Calculated properties

Calculations on a substitutional O impurity at the F site (O_F) (2-fold site) in sodium silver thallium fluoride NaAgTl₂F₆ (No. 146) (substituted fraction x = 1/18) with r²SCAN+D4 yield a total magnetic moment per cell of 1 Bohr magnetons and a maximum local spin moment of 0.478 Bohr magnetons.
With r2SCAN, we obtain for a neutral vacancy on the O sublattice (V_O) (3-fold site) in nickel zinc oxide Ni₄ZnO₈ (No. 166) (supercell of 26 atoms) (remark: not the ground state) a total magnetic moment per cell of 6 Bohr magnetons and a maximum local spin moment of 1.620 Bohr magnetons.
With r2SCAN, we obtain for a neutral Cu-on-S antisite (Cu_S) in Cs₂Cu₂SSe (No. 38) (supercell of 36 atoms) a total magnetic moment per cell of 1 Bohr magnetons and a maximum local spin moment of 0.114 Bohr magnetons.
Calculations on a substitutional As impurity at the Se site (As_Se) (site 3 of 7) in In₂Ga₆Se₇S (No. 156) (substituted fraction x = 1/21) with r²SCAN+D3(BJ) (remark: doubtful) yield a total magnetic moment per cell of 0.125 Bohr magnetons and a maximum local spin moment of 0.035 Bohr magnetons.
Calculations on a neutral vacancy on the Na sublattice (V_Na) (site 1 of 2) in Na₂CdGeSe₄ (No. 82) (supercell of 32 atoms) with r2SCAN (remark: doubtful: the moment doesn't fit the electron count, so bands are partly filled on this k-mesh) yield a total magnetic moment per cell of 0.745 Bohr magnetons and a maximum local spin moment of 0.039 Bohr magnetons.
With PBEsol, we obtain for Mg substituting for K in KCdN3O6 (R3) (1 in 4) a total magnetic moment per cell of 1 Bohr magnetons and a maximum local spin moment of 0.106 Bohr magnetons.
With LDA, we obtain for the neutral Ca self-interstitial (Caᵢ) in Ca₂H₃Br (No. 164) (supercell of 54 atoms) (remark: doubtful: a missing or small moment may come from starting with too little spin, or none) a total magnetic moment per cell of 0.000 Bohr magnetons and a maximum local spin moment of 0.000 Bohr magnetons.
With HSE06, we obtain for a substitutional Te impurity at the Cl site (Te_Cl) (next to 6 Cs) in Cs₃Ag₂Cl₃Br₂ (No. 69) (substituted fraction x = 1/9) a total magnetic moment per cell of 1 Bohr magnetons and a maximum local spin moment of 0.840 Bohr magnetons.